Simulation summary

tetragonal AgCuBa₂N [P4/mmm, no. 123] by r²SCAN -> density of states within about 0.2 eV of the Fermi level 0.521 states/eV per atom, Drude plasma energy (mean over directions) 3.678 eV, Drude plasma energy (in the basal plane) 3.271 eV, Drude plasma energy (along c) 4.381 eV, resistivity times mean free path, ρλ (mean over directions) 19.09 10⁻¹⁶ Ω m², resistivity times mean free path, ρλ (in the basal plane) 24.96 10⁻¹⁶ Ω m²
tetragonal NiW₄ [I4/m, no. 87], -3% isotropic strain within the (001) plane by PBEsol -> density of states within about 0.2 eV of the Fermi level 0.794 states/eV per atom, energy relative to the unstrained cell 23.88 meV/atom, mean in-plane stress, positive in tension -7.824 GPa